| Formula | Space group | System | Theory | Remark | Result |
|---|---|---|---|---|---|
| Sr2HfSnO6 | P21/c | - | r2SCAN | - | mean on-site interatomic force constant (IFC) for Sr 107 N/m; mean on-site interatomic force constant (IFC) for Hf 393 N/m; mean on-site interatomic force constant (IFC) for Sn 441 N/m; mean on-site interatomic force constant (IFC) for O 187 N/m |
| Rh$_{2}$Ti$_{2}$Ca | I4/mmm, No. 139 | - | r2SCAN | - | unscreened free-electron (Drude) plasma energy 3.02 eV; energy of the lowest-lying plasmon 11.47 eV; α$_{s}$ (opaque sample) 49 %; light transmittance τ$_{v}$ of a 10 nm layer 32 %; spectral width of the indefinite-permittivity range 0.00 eV; average interband dielectric loss factor ε″ over the 800–2500 nm band 27 |
| trigonal PdTe$_{2}$ (0001) on a trigonal MgI$_{2}$ (0001) substrate | - | - | r²SCAN+rVV10 | this method failed a lab check: work of separation | ideal work of separation 0.250 J/m² |
| Fe$_{2}$Zn$_{2}$OTe$_{3}$ | P$\bar{4}$m2, No. 115 | - | r2SCAN | - | Pugh ratio (K/G) 2.90; longitudinal speed of sound 3.85 km/s; transverse wave speed c$_{T}$ 1.87 km/s; average elastic wave velocity v$_{m}$ 2.10 km/s; Debye temperature 221 K; minimum lattice contribution to the thermal conductivity 0.52 W/m·K |
| rhodium trifluoride (RhF$_{3}$) | R$\bar{3}$c, No. 167 | H at an interstitial site (H$_{\mathrm{i}}$) | r²SCAN with HSE06 band edges | - | zero-phonon line for hole capture in charge state 0 2.06 eV; d$_{FC}$ (hole capture, initial charge state 0) 0.13 eV; PL peak position for radiative hole capture by the 0 charge state 1.93 eV; free-to-bound emission linewidth at room temperature (hole capture in charge state 0) 0.20 eV |
| monoclinic gallium oxide | - | vacancy on the O sublattice (VO), site 4i at 0.16 0 0.61 | r²SCAN with HSE06 band edges | further charges may be stable | (0/2+) thermodynamic transition level above the valence band edge 2.79 eV; (0/2+) thermodynamic transition level below the conduction band edge 1.39 eV |
| Na$_{5}$GeP$_{3}$ | P2$_{1}$/c, No. 14 | at 300 K | r2SCAN | - | median free path of the heat carriers 6.4 nm; thermal-conductivity-weighted median phonon group velocity 2.3 km/s; median lifetime of heat-carrying phonons 2.5 ps |
| Ni$_{3}$La$_{4}$Ge | Pmm2, No. 25 | - | r2SCAN | - | bulk modulus 59 GPa |